Simulation summary

ZnCu2BSe3Br(110) (Pmn21, #31) by DFT (r2SCAN) -> specific surface energy 0.24 J m⁻²
ScSbTe (Pnma), 121Sb Mössbauer spectrum by r2SCAN+rVV10 -> δ(Sb) relative to InSb -1.33 mm/s, nuclear quadrupole coupling constant of antimony 15.17 mm/s, Vzz(Sb) -34.6 ×10²¹ V/m², ηQ(Sb) 0.02
Rb2AuHCl6 (I4/mmm) by r2SCAN+rVV10 shifted to the HSE06 gap -> n⊥c (λ = 589 nm) 2.15, real part of the refractive index for E ∥ c at 589 nm 1.81
Zn2SrAs2 (P-3m1, #164) by r2SCAN+rVV10 -> donor level depth EC − ED (hydrogenic model) 13.1 meV, total (electronic + ionic) dielectric constant ε0 for screening of a point charge 17.7
Al2Mo(001) (Cmcm, #63), film thickness 5.5 Å by PBEsol+DMFT -> maximum dynamically screened moment of a d shell in the paramagnetic state 0.426 μ_B, max. d-shell μ_inst 1.841 μ_B, ratio of the quasiparticle effective mass to the band mass 1.243
ScMgAg2F7 (Imm2, #44) by DFT (r2SCAN) -> V/N 13.7 Å³ per atom
GaZnAu2La (I-4m2, #119) by DFT (r2SCAN) -> V/N 21.0 Å³ per atom
Ir5Zn2GeB2 (P4/mbm) by DFT (r2SCAN) -> optical dielectric constant (real part, 633 nm) 9.0, Im(ε) at 633 nm 19
SrBiO3 (P21/c) by DFT (r2SCAN) -> specific heat capacity at 300 K 0.321 J g⁻¹ K⁻¹
Mg5BaSi3 (Cmcm, #63) by DFT (r2SCAN) -> σ_abs/V for a small spherical nanoparticle in water at λ = 400–700 nm 8.1 μm²/μm³, σ_abs/V for a small spherical nanoparticle in water at λ = 700–1350 nm 1.7 μm²/μm³
Zr3MgP4 (P2/c, #13) by DFT (r2SCAN) -> λ at the reflectance dip 440 nm, dip reflectance 34 %
Ga2MnSc3 (Cmmm, #65) by DFT (r2SCAN) -> magnetic Curie temperature 636 K, magnetic transition temperature from mean-field theory (MFT) 880 K, paramagnetic Curie temperature θp 880 K, magnon band width 243 meV
Cu3Au-type Mn3Ge by DFT (r2SCAN) -> V/N 13.8 Å³ per atom
ordered MgHfAs0.5P1.5 (Pm, #6), P = 1.5 GPa by DFT (PBEsol) -> DOS near EF (about ±0.2 eV) 0.183 states/eV per atom
Lu3As2Se (P-3m1, #164) by DFT (r2SCAN) -> reflectance at 450 nm 31 %, reflectance at 550 nm 27 %, reflectance at 633 nm 24 %, reflectance at 650 nm 22 %
weberite-type calcium pyroantimonate, Sb_i center by hybrid DFT (HSE06) (remark: further charges may be stable) -> (5+/3+) defect level above the top of the valence band 1.09 eV, (5+/3+) defect level below the bottom of the conduction band 2.70 eV, (3+/2+) defect level above the top of the valence band 2.99 eV, (3+/2+) defect level below the bottom of the conduction band 0.80 eV, (2+/+) defect level above the top of the valence band 3.60 eV, (2+/+) defect level below the bottom of the conduction band 0.19 eV